DFT results

Crystal & Space group & Method & Result \\
\hline
AlVO₄ (aluminum vanadate) & Cmcm & DFT (r2SCAN) & unit cell volume 258.4 Å³; number of atoms in the cell 24 \\
GeO₃₃Sn₇W₈ & P1 & r2SCAN+U & volume of the conventional unit cell 668.4 Å³; number of atoms in the cell 49 \\
ZnP2O6 & P1 & DFT (r2SCAN) & volume of the unit cell 140.8 Å³; number of atoms in the cell 9 \\
MoPt₂ & Immm & PET-OMat-S (machine-learned potential) & unit cell volume (Z = 2) 92.16 Å³ \\
brucite-type CoH₂O₂ & - & r2SCAN+rVV10 & cell volume V 38.03 Å³; number of formula units Z 1; volume per atom 7.607 Å³ \\
α-Ga2O3 & R-3c & DFT (PBE) & volume of the unit cell (hexagonal axes) 306.7 Å³; number of formula units Z 6 \\
KLiTe & F4̄3m & r2SCAN+rVV10 & unit cell volume 346.3 Å³; number of atoms in the cell 12 \\
GeS₅Sc₅ & C2/m & HSE12s & volume of the unit cell 434.3 Å³; number of formula units Z 2; volume per atom 19.74 Å³ \\
NbW & Cmmm & DFT (PBE) & cell volume V (Z = 2) 67.72 Å³ \\
manganese metasilicate clinopyroxene & - & revPBE & volume of the unit cell (40 atoms) 614.8 Å³ \\
GeSi & Fm3̄m & PET-OMAD-S (machine-learned potential) & volume of the conventional unit cell 138.2 Å³; number of formula units Z 4; volume per atom 17.27 Å³ \\
CoNiZr₄ & I422 & r2SCAN+rVV10 & volume of the unit cell 216.5 Å³; number of formula units Z 2 \\
Cu₆La₂Sr & P6/mmm & DFT (r2SCAN) & cell volume V 189.5 Å³; number of formula units Z 1 \\
KS (dipotassium disulfide) & P6₃/mmc & PET-OMAD-S (machine-learned potential) & volume of the conventional unit cell 232.7 Å³; number of atoms in the cell 8; volume per atom 29.09 Å³ \\
MoPtZr₂ & Fm3̄m & DFT (r2SCAN) & cell volume V (Z = 4) 292.6 Å³; volume per atom 18.29 Å³ \\
GeRu₅Si₄ & P4/mmm & DFT (r2SCAN) & unit cell volume 126.1 Å³; number of formula units Z 1 \\